Computed values

Within HSE06 + spin-orbit coupling, electrons in LaTiNbO6 in C2 is found to have a maximum PF/τ at room temperature of 9.1 ×10¹⁰ W/(m K² s), a maximum PF/τ at 600 K of 13 ×10¹⁰ W/(m K² s) and a maximum PF/τ at 900 K of 14 ×10¹⁰ W/(m K² s). Sr6V9O2S22 in P-1, no. 2 was studied in r2SCAN + spin-orbit coupling, where its spin magnetization μ₀M equals 0.16 T. Within r2SCAN+DMFT at 600 K with a fixed double counting, Ni6IrCu in Fm-3m (double counting: fixed, kelvin: 600) is found to have a magnetic-ion character at the poorer band edge in DMFT, set to 0 if gapless or if a wide band determines the gap of 0.00 %. Within MACE-MPA-0 (machine-learned potential), TiPdAl in P63/mmc is found to have a lowest zone-centre optic mode frequency (negative when imaginary) of 53.73 1/cm. MgTi2Pd3 in P4/mmm was studied in DFT-PBEsol (remark: without LO-TO splitting), where its highest optical phonon frequency at Γ equals 273 1/cm. Within DFT-r2SCAN, CaRh3B2 in P6/mmm, no. 191 is found to have an unscreened Drude plasma energy of 3.82 eV, a minimum unscreened ħω_p over polarizations of 3.40 eV, a lowest plasmon excitation energy of 10.17 eV, a plasmonic figure of merit −ε′/ε″ at 633 nm of 0.04, a solar-weighted absorptance of an optically thick sample of 48 % and a daylight transmittance of a 10 nm film of 30 %. a (100)-oriented gadolinium pyrosilicate surface in Pnma, no. 62 (top layer 2 O, then Si) was studied in DFT-r2SCAN, where its out-of-plane displacement of outer oxygen atoms (positive away from the slab centre) equals -0.13 Å. TeAsCl in P3m1, no. 156 was studied in PBEsol+D3(BJ), where its C33 equals 54.80 GPa, its C44 equals 24.62 GPa and its νH equals 0.251. Within DFT-r2SCAN, Ba2P2TeO9 in P-1 is found to have an average linear CTE at 1000 K of 13.6 10⁻⁶/K. Within r2SCAN+U, Cu2GeO4 in C2/m, no. 12 is found to have a mass per unit volume of 5.87 g/cm^3 and an energy relative to the most stable decomposition products of 100 meV/atom. Within r2SCAN+rVV10, the (100) surface of Al(SO4)F in P-1 is found to have a surface formation energy of 0.8 J m-2. Within DFT-r2SCAN, Ti2VC3 in Immm, no. 71 is found to have an average net Bader charge per Ti atom of 1.78 e, an average net Bader charge per V atom of 1.64 e and an average net Bader charge per C atom of -1.73 e. Within r2SCAN+U+rVV10, MnH2I4 in P-1 is found to have a mass per unit volume of 4.48 g/cm^3 and a spin-orbit-corrected formation energy per atom of -0.312 eV/atom. NASICON-type potassium zirconium phosphate was studied in DFT-r2SCAN, where its square root of the per-axis mean-square displacement (MSD) of K at 0 K equals 0.076 Å, its square root of the per-axis mean-square displacement (MSD) of Zr at 0 K equals 0.033 Å, its square root of the per-axis mean-square displacement (MSD) of P at 0 K equals 0.040 Å and its square root of the per-axis mean-square displacement (MSD) of O at 0 K equals 0.064 Å. MoNi6Zn in Pmm2, no. 25 was studied in DFT-r2SCAN, where its absorptive part of the interband relative permittivity at 0.5 eV equals 117, its absorptive part of the interband relative permittivity at 0.75 eV equals 84, its absorptive part of the interband relative permittivity at 1 eV equals 62, its absorptive part of the interband relative permittivity at 1.25 eV equals 46, its absorptive part of the interband relative permittivity at 1.5 eV equals 47 and its absorptive part of the interband relative permittivity at 2 eV equals 35. Within DFT-r2SCAN, Tb9Sb5O5 in P4/n is found to have a minimum Tb–O interatomic distance of 2.20 Å and a minimum Tb–Sb interatomic distance of 3.10 Å. Ni5CuSb2 in I4/mmm was studied in DFT-r2SCAN, where its width of the photon-energy range with hyperbolic dispersion equals 0.00 eV and its average imaginary part of the interband relative permittivity (800–2500 nm) equals 32. Within r2SCAN with HSE06 band edges, an As self-interstitial (As_i) in enargite (Cu3AsS4) (under the most favorable growth conditions for the defect) (remark: further charges may be stable) is found to have an E_form at the VBM (q = +1) of 2.80 eV and an E_form at the VBM (q = -1) of 3.46 eV. Within DFT-r2SCAN, Cu3Si in Pmmn is found to have a TCR at room temperature of 0.37 % per K, an electrical resistivity at 77 K of 0.86 uOhm cm, a resistivity of a 8 nm nanowire along the most favorable of the three axes at room temperature of 13 uOhm cm, a 300 K current-weighted mean free path of conduction electrons of 15 nm, a transport relaxation time τtr (Drude model, 300 K) of 15 fs and an electron thermal conductivity ke at room temperature (WF law) of 120 W/(m K). Within DFT-HSE06, K2FeF5 in C2/m is found to have a theoretical band-gap energy of 5.3 eV. Within DFT-r2SCAN, Ni5Rh6Pt in Cmmm, no. 65 is found to have a minimum Ni–Rh interatomic distance of 2.57 Å, a minimum Ni–Ni interatomic distance of 2.58 Å and a minimum Ni–Pt interatomic distance of 2.65 Å. Within DFT-HSE06, Ag3UI2Cl6 in C2/m, no. 12 is found to have a max. abs. magnetic moment per U atom (within atomic spheres) of 1.08 Bohr magnetons. Within DFT-r2SCAN, potassium peroxide in P63/mmc, no. 194 is found to have an εs of 8. Within DFT-HSE06, Cs2UCl2F4 in C2/m, no. 12 is found to have a theoretical smallest direct gap of 3.76 eV. Within r2SCAN+rVV10 with HSE06 band edges, the GaBO3(10-14) (R-3c)/SrGeO3(10-1) (C2/c) heterojunction is found to have a valence band discontinuity ΔEv (positive if higher in the film) of -0.85 eV and a conduction band discontinuity ΔEc (positive if higher in the film) of 0.19 eV. Within r2SCAN shifted to the HSE06 gap, Dy2TmN3 in P-3m1, no. 164 is found to have a no(589 nm) of 2.97 and a refractive index along the c axis at 589 nm of 2.96. Within r2SCAN shifted to the HSE06 gap, K3Tl3ZrO8 in R-3m, no. 166 is found to have a no(589 nm) of 2.21 and a refractive index along the c axis at 589 nm of 1.96. Ca2Pd4Sn3 in Cmce, no. 64 was studied in DFT-HSE06, where its theoretical band-gap energy equals 0.0 eV. Ba2SnSe2S2 in P21/m, no. 11 was studied in DFT-r2SCAN (remark: doubtful), where its hole effective mass mh* harmonically averaged over directions equals 0.500 mₑ. Within DFT-HSE06, Ba(SCN)Cl·H2O in Pnma is found to have a theoretical band-gap energy of 6.1 eV. Within r2SCAN+rVV10 shifted to the HSE06 gap, platinum(IV) sulfate in P21/c, no. 14 is found to have a theoretical absorption threshold measured from the band-gap energy of 0.00 eV, a threshold energy for direct absorption of 10 per micrometer of 0.96 eV, a 589 nm absorption coefficient due to k-conserving transitions of 3.2 per μm and a maximum theoretical PV efficiency for a 0.5-micrometer-thick absorber (direct absorption only) of 30.5 %. Within DFT-r2SCAN, CaMnGa4 in Pmma, no. 51 is found to have a theoretical band-gap energy of 0.0 eV.